Calculated properties

When an oxygen vacancy defect (Vac$_\text{O}$) in Ba$_{2}$Ga$_{6}$O$_{11}$ in Pnnm, orthorhombic (Wyck. 8h, x/a = 0.18, y/b = 0.55, z/c = 0.16, allowed chemical potentials that minimize the defect's E$_{f}$) is calculated with r²SCAN with HSE06 band edges (remark: further charges may be stable), the defect formation energy E^f for a mid-gap Fermi level is 0.07 eV.
When chromium replacing germanium (Cr$_\text{Ge}$) in wurtz-stannite Ag$_{2}$CdGeS$_{4}$ (growth conditions giving the lowest defect formation energy) is calculated with r²SCAN with HSE06 band edges, the defect formation energy E^f for a mid-gap Fermi level is 1.03 eV.
When C on Al's site in Al2CS in P-4m2 (in the growth that favours it most) is calculated with r²SCAN with HSE06 band edges, the defect formation energy E^f for a mid-gap Fermi level is 2.72 eV.
When aluminum replacing magnesium (Al$_\text{Mg}$) in normal spinel dimagnesium titanate (growth conditions giving the lowest defect formation energy) is calculated with r²SCAN with HSE06 band edges (remark: further charges may be stable), the defect formation energy E^f for a mid-gap Fermi level is -0.86 eV.
When an yttrium vacancy defect (Vac$_\text{Y}$) in yttrium pentaphosphide in P2$_{1}$/m, monoclinic (growth conditions giving the lowest defect formation energy) is calculated with r²SCAN with HSE06 band edges (remark: further charges may be stable), the defect formation energy E^f for a mid-gap Fermi level is 3.59 eV.
We ran r²SCAN+rVV10 with HSE06 band edges on the dysprosium self-interstitial (Dy$_\text{i}$) in RbDyS$_{2}$ in R-3m, rhombohedral (growth conditions giving the lowest defect formation energy) and found that its defect formation energy E^f for a mid-gap Fermi level is 1.70 eV.
We ran r²SCAN+rVV10 with HSE06 band edges on carbon on the fluorine site (C$_\text{F}$) in Sc$_{2}$CF$_{2}$ in P-3m1, trigonal (growth conditions giving the lowest defect formation energy) (remark: further charges may be stable) and found that its defect formation energy E^f for a mid-gap Fermi level is 2.18 eV.
When aluminum on the mercury site (Al$_\text{Hg}$) in defect chalcopyrite HgAl$_{2}$Se$_{4}$ in I-4, tetragonal (growth conditions giving the lowest defect formation energy) is calculated with r²SCAN with HSE06 band edges (remark: further charges may be stable), the defect formation energy E^f for a mid-gap Fermi level is -0.31 eV.
When H vacancy in CaHAsO4·H2O in Pbcn (site 8d at 0.19 0.24 0.31, in the growth that favours it most) is calculated with r²SCAN+rVV10 with HSE06 band edges, the defect formation energy E^f for a mid-gap Fermi level is 0.98 eV.
When an aluminum vacancy defect (Vac$_\text{Al}$) in C3A in I4/mmm, tetragonal (growth conditions giving the lowest defect formation energy) is calculated with r²SCAN with HSE06 band edges, the defect formation energy E^f for a mid-gap Fermi level is 0.49 eV.
When a hydrogen interstitial (H$_\text{i}$) in Ag$_{2}$CuAsO$_{4}$ in P1, triclinic (growth conditions giving the lowest defect formation energy) is calculated with r²SCAN with HSE06 band edges, the defect formation energy E^f for a mid-gap Fermi level is 0.82 eV.
We ran r²SCAN+rVV10 with HSE06 band edges on dysprosium replacing barium (Dy$_\text{Ba}$) in CaAl2Si2-type BaMg$_{2}$As$_{2}$ (growth conditions giving the lowest defect formation energy) and found that its defect formation energy E^f for a mid-gap Fermi level is 0.38 eV.
We ran r²SCAN with HSE06 band edges on oxygen on the fluorine site (O$_\text{F}$) in BaZn(BO$_{3}$)F in P-6, hexagonal (growth conditions giving the lowest defect formation energy) and found that its defect formation energy E^f for a mid-gap Fermi level is 0.20 eV.
When H vacancy in Ba(OH)Br in Pnma (in the growth that favours it most) is calculated with r²SCAN with HSE06 band edges, the defect formation energy E^f for a mid-gap Fermi level is 0.63 eV.
We ran r²SCAN with HSE06 band edges on a titanium vacancy defect (Vac$_\text{Ti}$) in Lu$_{2}$Ti$_{4}$O$_{11}$ in C2/c, monoclinic (8f site at (0.03, 0.48, 0.4), most favorable growth conditions for the defect) and found that its defect formation energy E^f for a mid-gap Fermi level is 4.23 eV.
When a germanium vacancy defect (Vac$_\text{Ge}$) in antiperovskite Sr$_{3}$GeO in Pnma, orthorhombic (growth conditions giving the lowest defect formation energy) is calculated with r²SCAN+rVV10 with HSE06 band edges (remark: further charges may be stable), the defect formation energy E^f for a mid-gap Fermi level is 1.05 eV.
We ran r²SCAN with HSE06 band edges on O vacancy in SrGeO3 in P-1 (site 2i at 0.04 0.41 0.4, in the growth that favours it most) (remark: further charges may be stable) and found that its defect formation energy E^f for a mid-gap Fermi level is 0.39 eV.
When fluorine replacing oxygen (F$_\text{O}$) in C$_{16}$H$_{12}$N$_{2}$O$_{8}$ in P-1, triclinic (2i site at (0.31, 0.17, 0.72), in equilibrium with the host's decomposition products) is calculated with r²SCAN+rVV10 with HSE06 band edges, the defect formation energy E^f for a mid-gap Fermi level is 1.10 eV.
We ran r²SCAN with HSE06 band edges on interstitial H in SrBi6O4(PO4)4 in P-1 (in the growth that favours it most) and found that its defect formation energy E^f for a mid-gap Fermi level is 0.76 eV.
We ran r²SCAN with HSE06 band edges on sulfur replacing oxygen (S$_\text{O}$) in calcium pyroselenite in Pbca, orthorhombic (8c position, (x, y, z) = (0.24, 0.13, 0.77), growth chemical potentials minimizing the defect's E$_{form}$) (remark: further charges may be stable) and found that its defect formation energy E^f for a mid-gap Fermi level is 4.16 eV.
We ran r²SCAN+rVV10 with HSE06 band edges on potassium replacing cesium (K$_\text{Cs}$) in anti-CdCl2-type dicesium oxide (growth conditions giving the lowest defect formation energy) and found that its defect formation energy E^f for a mid-gap Fermi level is 0.23 eV.
When a cesium vacancy defect (Vac$_\text{Cs}$) in Cs$_{3}$Pr$_{2}$PmS$_{6}$ in C2/m, monoclinic (Wyckoff site 4g, x = 0, y = 0.33, z = 0, growth conditions minimizing the defect's E$_{form}$) is calculated with r²SCAN+rVV10 with HSE06 band edges (remark: further charges may be stable), the defect formation energy E^f for a mid-gap Fermi level is 0.53 eV.
When interstitial Na in zinc-blende InAs in F-43m (in the growth that favours it most) is calculated with r²SCAN+rVV10 with HSE06 band edges, the defect formation energy E^f for a mid-gap Fermi level is 0.11 eV.
When Si on Al's site in GaAlTe3 in Cc (in the growth that favours it most) is calculated with r²SCAN+rVV10 with HSE06 band edges, the defect formation energy E^f for a mid-gap Fermi level is 0.80 eV.
When antimony replacing tin (Sb$_\text{Sn}$) in Al$_{4}$SnO$_{7}$ in Pmn2$_{1}$, orthorhombic (growth conditions giving the lowest defect formation energy) is calculated with r²SCAN with HSE06 band edges (remark: further charges may be stable), the defect formation energy E^f for a mid-gap Fermi level is 1.50 eV.
When interstitial H in Rb4Mg3H10 in Cmce (in equilibrium with the phases into which the crystal would decompose) is calculated with r²SCAN with HSE06 band edges, the defect formation energy E^f for a mid-gap Fermi level is 1.37 eV.
When Zr on La's site in Ca4LaO(BO3)3 in Cm (in the growth that favours it most) is calculated with r²SCAN with HSE06 band edges (remark: further charges may be stable), the defect formation energy E^f for a mid-gap Fermi level is 0.05 eV.
When nitrogen replacing carbon (N$_\text{C}$) in T2-MgAl$_{2}$C$_{2}$ (growth conditions giving the lowest defect formation energy) is calculated with r²SCAN with HSE06 band edges, the defect formation energy E^f for a mid-gap Fermi level is 0.85 eV.
When an oxygen vacancy defect (Vac$_\text{O}$) in Ca$_{2}$Ge$_{3}$O$_{8}$ in C2/m, monoclinic (8j site at (0.1, 0.22, 0.89), most favorable growth conditions for the defect) is calculated with r²SCAN with HSE06 band edges (remark: further charges may be stable), the defect formation energy E^f for a mid-gap Fermi level is 1.25 eV.
When In vacancy in InSiP3 in Pnma (in the growth that favours it most) is calculated with r²SCAN with HSE06 band edges (remark: further charges may be stable), the defect formation energy E^f for a mid-gap Fermi level is 1.21 eV.
When silicon replacing nitrogen (Si$_\text{N}$) in strontium thiocyanate in C2/c, monoclinic (chemical potentials set by the host's decomposition products) is calculated with r²SCAN with HSE06 band edges, the defect formation energy E^f for a mid-gap Fermi level is 7.15 eV.
We ran r²SCAN with HSE06 band edges on N on O's site in Ca4Nb2O9 in P21/c (site 4e at 0.48 0.21 0.22, in the growth that favours it most) (remark: further charges may be stable) and found that its defect formation energy E^f for a mid-gap Fermi level is 1.96 eV.